1. BiIn6La (Cmmm): r2SCAN meta-GGA real part of the dielectric function at 633 nm -22, optical dielectric constant (imaginary part, 633 nm) 21
2. Fe4RhPd4 (I4/mmm): r2SCAN meta-GGA real part of the dielectric function at 633 nm -5.6, optical dielectric constant (imaginary part, 633 nm) 33
3. SrInAlGe2 (P3m1): r2SCAN meta-GGA real part of the dielectric function at 633 nm 21, optical dielectric constant (imaginary part, 633 nm) 17
4. LaPdGa11 (C2/m): r2SCAN meta-GGA real part of the dielectric function at 633 nm -28, optical dielectric constant (imaginary part, 633 nm) 33
5. BaPt3Ga5 (Cmcm): r2SCAN meta-GGA real part of the dielectric function at 633 nm -7.2, optical dielectric constant (imaginary part, 633 nm) 13
6. Sc6SnP2Se3 (C2/m): r2SCAN meta-GGA real part of the dielectric function at 633 nm 3.6, optical dielectric constant (imaginary part, 633 nm) 11
7. SnAl5Sr2Ba3 (P-6m2): r2SCAN meta-GGA real part of the dielectric function at 633 nm 4.2, optical dielectric constant (imaginary part, 633 nm) 20
8. Ag2CaAs2 (I4/mmm): r2SCAN meta-GGA real part of the dielectric function at 633 nm -1.4, optical dielectric constant (imaginary part, 633 nm) 14